Calculated properties

Calculations on SrPd2SiAs (I4mm) with DFT-HSE06 yield a volume of the unit cell of 189.2 Å³ and a number of formula units Z of 2. With DFT-r2SCAN, we obtain for RuRe$_{6}$W (P$\bar{6}$m2, #187) a unit-cell volume (8 atoms) of 117.9 Å³. Calculations on CdAt$_{2}$ (I$\bar{4}$2d, #122) with HISS yield a unit cell volume of 558.2 Å³ and a number of atoms in the cell of 12. With AM05, we obtain for SnZnSSe (P2/m) a unit cell volume of 171.0 Å³, a number of atoms in the cell of 8 and a volume per atom of 21.38 Å³. Calculations on AlRaSi$_{5}$O$_{2}$N$_{7}$ (P1, #1) with DFT-r2SCAN yield a cell volume V of 196.6 Å³ and a number of atoms in the cell of 16. Calculations on EuIn2P2 (P63/mmc) with r2SCAN+rVV10 yield a unit cell volume (Z = 2) of 252.4 Å³ and a volume per atom of 25.24 Å³. With DFT-r2SCAN, we obtain for Mo$_{2}$SrGe$_{2}$ (I4/mmm, #139) a unit cell volume (Z = 2) of 197.7 Å³. With r2SCAN+rVV10, we obtain for CrTa$_{2}$ (P4$_{2}$/mnm, #136) a volume of the conventional unit cell (30 atoms) of 486.3 Å³ and a volume per atom of 16.21 Å³. With DFT-r2SCAN, we obtain for perovskite-type Rh$_{3}$NdB a unit cell volume (Z = 1) of 75.65 Å³ and a volume per atom of 15.13 Å³. Calculations on TiYGe (P4/nmm, #129) with GAM yield a conventional cell volume (6 atoms) of 126.5 Å³. Calculations on GaNb$_{3}$C$_{2}$ (P6$_{3}$/mmc, #194) with SOGGA11 yield a unit cell volume of 161.7 Å³, a number of atoms in the cell of 12 and a volume per atom of 13.48 Å³. With GFN1-xTB (tight binding), we obtain for ReMoWNbS$_{8}$ (Pmm2, #25) (remark: doubtful: it relaxed to a cell whose proportions differ from the given one's by over 8%) a unit-cell volume (Z = 1) of 202.3 Å³ and a volume per atom of 16.86 Å³. With DFT-r2SCAN, we obtain for TaLaBa$_{2}$O$_{6}$ (Fm$\bar{3}$m, #225) a unit cell volume (40 atoms) of 657.6 Å³ and a volume per atom of 16.44 Å³. With SevenNet-l3i5+D3(BJ) (machine-learned potential), we obtain for cubic PbTiO3 (Pm-3m) a cell volume of 61.38 Å³, a number of formula units Z of 1 and a volume per atom of 12.28 Å³. With DFT-r2SCAN, we obtain for Pd$_{6}$Ba$_{2}$SiP (R$\bar{3}$m, #166) a cell volume (hexagonal axes, 30 atoms) of 617.1 Å³ and a volume per atom of 20.57 Å³. With DFT-r2SCAN, we obtain for Rh$_{2}$Mo (Cmcm, #63) a volume of the conventional unit cell of 170.3 Å³ and a number of atoms in the cell of 12. With DFT-r2SCAN, we obtain for gallium orthovanadate (GaVO$_{4}$) (P$\bar{1}$, #2) a unit cell volume of 450.7 Å³ and a number of atoms in the cell of 36. Calculations on cesium magnesium triiodide (CsMgI$_{3}$) (P6$_{3}$/mmc, #194) with DFT-r2SCAN yield a conventional cell volume (Z = 2) of 419.7 Å³ and a volume per atom of 41.97 Å³. Calculations on MgOF (C2/m, #12) with SevenNet-0 (machine-learned potential) yield a unit cell volume of 121.7 Å³, a number of formula units Z of 4 and a volume per atom of 10.14 Å³. Calculations on ZnAu$_{2}$Pd (P4/mmm, #123) with DFT-r2SCAN yield a cell volume of 63.20 Å³ and a number of formula units Z of 1. Calculations on PuAg$_{2}$CaCl$_{8}$ (P2/m, #10) with r2SCAN+U yield a cell volume of 327.4 Å³ and a number of formula units Z of 1. With DFT (LDA), we obtain for Co$_{12}$TaMo$_{3}$ (R$\bar{3}$m, #166) a cell volume (hexagonal axes, Z = 3) of 525.4 Å³. Calculations on AuAg$_{3}$Hf$_{4}$ (P4mm, #99) with DFT-r2SCAN yield a unit cell volume of 154.2 Å³ and a number of atoms in the cell of 8. Calculations on Au$_{3}$Lu$_{3}$Sb$_{4}$ (I$\bar{4}$3d, #220) with r2SCAN+rVV10 yield a cell volume (Z = 4) of 925.2 Å³.